Calculated properties

With r²SCAN + SOC, we obtain for LaAgBr4 [C2/m] a valence-band spin splitting of 0.00 meV, a VB spin-splitting coefficient α of 0.00 eV Å, a magnitude of the conduction-band spin splitting of 0.00 meV and a conduction-band spin-splitting constant α of 0.00 eV Å. With r²SCAN + SOC, we obtain for Ba4AsTe2Cl [P2/m] a valence-band spin splitting of 0.00 meV, a VB spin-splitting coefficient α of 0.00 eV Å, a magnitude of the conduction-band spin splitting of 0.00 meV and a conduction-band spin-splitting constant α of 0.00 eV Å. With r²SCAN + SOC, we obtain for YBiO3 [C2/m] a valence-band spin splitting of 0.00 meV, a VB spin-splitting coefficient α of 0.00 eV Å, a magnitude of the conduction-band spin splitting of 0.00 meV and a conduction-band spin-splitting constant α of 0.00 eV Å. Calculations on Ag2Ti4O9 [C2/m] with r²SCAN + SOC yield a valence-band spin splitting of 0.00 meV, a VB spin-splitting coefficient α of 0.00 eV Å, a magnitude of the conduction-band spin splitting of 0.00 meV and a conduction-band spin-splitting constant α of 0.00 eV Å. Calculations on NaBiGeS3 [P2_1/m] with r²SCAN + SOC yield a valence-band spin splitting of 0.00 meV, a VB spin-splitting coefficient α of 0.00 eV Å, a magnitude of the conduction-band spin splitting of 0.00 meV and a conduction-band spin-splitting constant α of 0.00 eV Å. Calculations on Cs2Ag2ZrS4 [C222] with r²SCAN + SOC yield a valence-band spin splitting of 10 meV, a VB spin-splitting coefficient α of 0.08 eV Å, a magnitude of the conduction-band spin splitting of 0.00 meV and a conduction-band spin-splitting constant α of 0.08 eV Å. Calculations on AuAsO2 [C2] with r²SCAN + SOC yield a valence-band spin splitting of 11 meV, a VB spin-splitting coefficient α of 0.53 eV Å, a magnitude of the conduction-band spin splitting of 17 meV and a conduction-band spin-splitting constant α of 0.46 eV Å. Calculations on Rb2LiSbCl6 [Fm-3m] with r²SCAN + SOC yield a valence-band spin splitting of 0.00 meV, a VB spin-splitting coefficient α of 0.00 eV Å, a magnitude of the conduction-band spin splitting of 0.00 meV and a conduction-band spin-splitting constant α of 0.00 eV Å. With r²SCAN + SOC, we obtain for C4HClN2S2 [P2_1/c] a valence-band spin splitting of 0.00 meV, a VB spin-splitting coefficient α of 0.00 eV Å, a magnitude of the conduction-band spin splitting of 0.00 meV and a conduction-band spin-splitting constant α of 0.00 eV Å. With r²SCAN + SOC, we obtain for CsLi6BiO6 [R-3m] a valence-band spin splitting of 0.00 meV, a VB spin-splitting coefficient α of 0.00 eV Å, a magnitude of the conduction-band spin splitting of 0.00 meV and a conduction-band spin-splitting constant α of 0.00 eV Å. Calculations on C12H16CaN12O16Rb2 [C2/m] with r²SCAN + SOC yield a valence-band spin splitting of 0.00 meV, a VB spin-splitting coefficient α of 0.00 eV Å, a magnitude of the conduction-band spin splitting of 0.00 meV and a conduction-band spin-splitting constant α of 0.00 eV Å. Calculations on CsYCdS3 [Cmcm] with r²SCAN + SOC yield a valence-band spin splitting of 0.00 meV, a VB spin-splitting coefficient α of 0.00 eV Å, a magnitude of the conduction-band spin splitting of 0.00 meV and a conduction-band spin-splitting constant α of 0.00 eV Å. With r²SCAN + SOC, we obtain for Na4AgBr5 [R-3m] a valence-band spin splitting of 0.00 meV, a VB spin-splitting coefficient α of 0.00 eV Å, a magnitude of the conduction-band spin splitting of 0.00 meV and a conduction-band spin-splitting constant α of 0.00 eV Å. Calculations on K2Na2SeS [P4mm] with r²SCAN + SOC yield a valence-band spin splitting of 0.00 meV and a magnitude of the conduction-band spin splitting of 0.00 meV. Calculations on LaAuOS [Cmme] with r²SCAN + SOC yield a valence-band spin splitting of 0.00 meV, a VB spin-splitting coefficient α of 0.00 eV Å, a magnitude of the conduction-band spin splitting of 0.00 meV and a conduction-band spin-splitting constant α of 0.00 eV Å. With r²SCAN + SOC, we obtain for Li2(SH)(SeH) [Pm] a valence-band spin splitting of 0.00 meV, a magnitude of the conduction-band spin splitting of 0.00 meV and a conduction-band spin-splitting constant α of 0.08 eV Å.